Simulation summary

* trigonal Mg-Pd-Hg compound Mg3Pd4Hg2 in P-3m1: PET-MAD-S 1.6 (machine-learned potential) formation energy -0.50 eV/atom
* skutterudite P12PrRu4: PBE+D3 formation energy -0.76 eV/atom
* Na2Ti3O7 in P21/m: vdW-DF2 formation energy -3.08 eV/atom; vs observed: formation enthalpy = -3479.8 kJ/mol (monoclinic, 298.15 K)
* tetragonal titanium gold antimonide (Ti3AuSb5) in P4/mmm: r2SCAN+rVV10 formation energy -0.17 eV/atom